At the PET-MAD-S 1.6 (machine-learned potential) level, CdCu2GeSSe3 (#8) (at 4 GPa) shows a lowest zone-centre optic mode frequency (negative when imaginary) of 37.68 cm^-1.
At the r2SCAN meta-GGA level, monoclinic WO3 (#14) (-1% uniaxial strain along [100]) (remark: doubtful: the cell's symmetry or starting geometry may have kept it from a lower structure) shows a lowest zone-centre optic mode frequency (negative when imaginary) of -29.22 cm^-1.
At the DFT (PBEsol) level, ordered ZnSn0.5Si0.5As2 (#121) (+1.6% biaxial strain in the (001) plane) shows a lowest zone-centre optic mode frequency (negative when imaginary) of 64.64 cm^-1.
At the DFT-LDA level, ordered ZnS0.5Se0.25Te0.25 (#160) shows a lowest zone-centre optic mode frequency (negative when imaginary) of 39.97 cm^-1.
According to PET-MAD-S 1.6 (machine-learned potential), Ti3Pt4 intermetallic (#139) (+1.6% uniaxial strain along [100]) has a lowest zone-centre optic mode frequency (negative when imaginary) of 56.60 cm^-1.
At the PET-OMAD-S (machine-learned potential) level, W4Cu (I4/m) shows a lowest zone-centre optic mode frequency (negative when imaginary) of 128.0 cm^-1.
At the r2SCAN meta-GGA level, Cd4SeTe3 (Pm) (-1% biaxial strain in the (001) plane) shows a lowest zone-centre optic mode frequency (negative when imaginary) of 26.84 cm^-1.
At the DFT (PBEsol) level, Ta3Ru4Cu intermetallic (#47) (+4.5% uniaxial strain along [001], other dimensions held) shows a lowest zone-centre optic mode frequency (negative when imaginary) of 75.20 cm^-1.
According to PET-OMat-S (machine-learned potential), Zr3AuGa5 intermetallic (#189) has a lowest zone-centre optic mode frequency (negative when imaginary) of 46.99 cm^-1.
According to HSE06+D3(BJ), C3H5N5 (#14) (at 4 GPa) has a lowest zone-centre optic mode frequency (negative when imaginary) of 40.53 cm^-1.
At the PET-OMat-S+D3(BJ) (machine-learned potential) level, K2TlVSe4 (potassium thallium vanadium selenide) (#121) shows a lowest zone-centre optic mode frequency (negative when imaginary) of 40.13 cm^-1.
According to HSE06 hybrid DFT, L12 Ru3Nb (+1% uniaxial strain along [001]) has a lowest zone-centre optic mode frequency (negative when imaginary) of 129.3 cm^-1.
According to r²SCAN+D3(BJ)-ATM, LaAlGa2O6 (lanthanum aluminum gallium oxide) (#148) has a lowest zone-centre optic mode frequency (negative when imaginary) of 98.60 cm^-1, a relative permittivity εr (electronic contribution, averaged over directions) of 3.514, a directionally averaged long-wavelength refractive index of 1.875 and a Δn (ne − no) of 0.054.
According to HISS, HfTiSi (P4/nmm) (+2.4% uniaxial strain along [110]) has a lowest zone-centre optic mode frequency (negative when imaginary) of 106.6 cm^-1.
According to HSE06+D3(BJ), Hf3S2Se3Te (P3m1) has a lowest zone-centre optic mode frequency (negative when imaginary) of 23.07 cm^-1.
At the r2SCAN meta-GGA level, NaBiHf2O6 (sodium bismuth hafnium oxide) (#44) (-1% uniaxial strain along [001]) shows a lowest zone-centre optic mode frequency (negative when imaginary) of 32.29 cm^-1.